Calculated properties

Au₂SrAs₄ (Fddd, no. 70) by r2SCAN+rVV10 -> energy above hull 44 meV/atom, cohesive energy 3.53 eV/atom, states at Fermi level 0.02 per eV per atom, unenhanced Sommerfeld coefficient 0.42 mJ/(mol K²), density 7.64 g/cm³, formation energy with spin-orbit coupling -0.410 eV/atom
Al₂ZnHf₆ (P-62m, no. 189) by r2SCAN meta-GGA -> energy above hull 36 meV/atom, cohesive energy 5.47 eV/atom, states at Fermi level 0.77 per eV per atom, unenhanced Sommerfeld coefficient 16.47 mJ/(mol K²), density 10.98 g/cm³, formation energy with spin-orbit coupling -0.266 eV/atom
RhY₂La (Cmcm, no. 63) by r2SCAN meta-GGA -> energy above hull 41 meV/atom, cohesive energy 4.87 eV/atom, states at Fermi level 1.14 per eV per atom, unenhanced Sommerfeld coefficient 10.76 mJ/(mol K²), density 6.02 g/cm³
GaRh₂Y (Fm-3m, no. 225) by r2SCAN meta-GGA -> energy above hull 59 meV/atom, cohesive energy 5.29 eV/atom, states at Fermi level 0.16 per eV per atom, unenhanced Sommerfeld coefficient 1.48 mJ/(mol K²), density 9.19 g/cm³
Sc₈P₃Te₄S (R-3m, no. 166) by r2SCAN meta-GGA -> energy above hull 34 meV/atom, cohesive energy 5.02 eV/atom, states at Fermi level 0.43 per eV per atom, unenhanced Sommerfeld coefficient 16.2 mJ/(mol K²), density 4.74 g/cm³, formation energy with spin-orbit coupling -1.612 eV/atom
Ir₉CrW₂ (P4/mmm, no. 123) by r2SCAN meta-GGA -> energy above hull 16 meV/atom, cohesive energy 7.27 eV/atom, states at Fermi level 0.51 per eV per atom, unenhanced Sommerfeld coefficient 14.3 mJ/(mol K²), density 20.75 g/cm³, formation energy with spin-orbit coupling -0.307 eV/atom
AgZr₂La (P4mm, no. 99) by r2SCAN meta-GGA -> energy above hull 102 meV/atom, cohesive energy 4.58 eV/atom, states at Fermi level 0.83 per eV per atom, unenhanced Sommerfeld coefficient 7.80 mJ/(mol K²), density 7.13 g/cm³
Ga₉ZrSc₂ (P4/mmm, no. 123) by r2SCAN meta-GGA -> energy above hull 9 meV/atom, cohesive energy 3.78 eV/atom, states at Fermi level 0.37 per eV per atom, unenhanced Sommerfeld coefficient 10.3 mJ/(mol K²), density 6.61 g/cm³
GaPd₂Sr₃ (Pnma, no. 62) by r2SCAN meta-GGA -> energy above hull 32 meV/atom, cohesive energy 3.31 eV/atom, states at Fermi level 0.63 per eV per atom, unenhanced Sommerfeld coefficient 8.94 mJ/(mol K²), density 5.13 g/cm³
Zn₃Mg₂ (Fdd2, no. 43) by r2SCAN meta-GGA -> energy above hull 86 meV/atom, cohesive energy 1.63 eV/atom, states at Fermi level 0.32 per eV per atom, unenhanced Sommerfeld coefficient 3.75 mJ/(mol K²), density 4.65 g/cm³
TiRhBiO₆ (P312, no. 149) by r2SCAN meta-GGA -> energy above hull 82 meV/atom, cohesive energy 5.00 eV/atom, states at Fermi level 0.28 per eV per atom, unenhanced Sommerfeld coefficient 5.94 mJ/(mol K²), density 7.14 g/cm³, formation energy with spin-orbit coupling -1.673 eV/atom
Ti₂Se₂S (R-3m, no. 166) by r2SCAN+rVV10 -> energy above hull 73 meV/atom, cohesive energy 5.07 eV/atom, states at Fermi level 0.40 per eV per atom, unenhanced Sommerfeld coefficient 4.65 mJ/(mol K²), density 4.96 g/cm³